First-principles data

r2SCAN gives RuK₂RbO₄ (space group I4̄, #82) a largest spin magnetic moment in an atom-centered sphere of 0.48 μB. r2SCAN+U gives V₂MnCdO₇ (space group C2, #5) an electron DOS mass mde of 4.7 m_0, an effective conduction band density of states (300 K) of 2.5e+20 per cm³, a separation between the lowest conduction band and the next one of the same spin of 0.08 eV, an effective mass (holes) of 12 m_0, a hole density-of-states effective mass of 14 m_0 and a VB effective density of states at 300 K of 1.3e+21 per cm³. r2SCAN with HSE06 band edges gives C on O's site in A-type Y2O3 (space group P-3m1) (site 1a at 0 0 0) (remark: further charges may be stable) a (4+/2+) charge transition level above the VBM of 2.42 eV, a (4+/2+) charge transition level below the CBM of 3.33 eV, a (2+/+) charge transition level above the VBM of 2.70 eV, a (2+/+) charge transition level below the CBM of 3.05 eV, a (+/0) charge transition level above the VBM of 2.71 eV and a donor ionization energy (+/0) of 3.04 eV. r2SCAN gives TaMnCu₆Se₈ (space group F4̄3m, #216) a VB1–VB2 splitting in the spin channel of the VBM of 0.00 eV. r2SCAN+rVV10 predicts that NbTl₂OF₅ (space group I4mm, #107) has an atomic volume of 17.7 Å^3/atom. PET-OMat-S (machine-learned potential) predicts that Ti₃PbO₇ (space group P2₁/m, #11) (-1.5% uniaxial strain along [010]) has an atomic volume of 12.5 Å^3/atom. HSE06 predicts that BiLaCa₂O₆ (space group C2/m, #12) has a computed energy band gap of 3.02 eV. r2SCAN+SOC predicts that electrons in InBF4 (space group Pmn21) has a maximum power factor divided by relaxation time at 300 K of 13 ×10¹⁰ W/(m K² s), a maximum power factor divided by relaxation time at 600 K of 37 ×10¹⁰ W/(m K² s) and a maximum power factor divided by relaxation time at 900 K of 58 ×10¹⁰ W/(m K² s).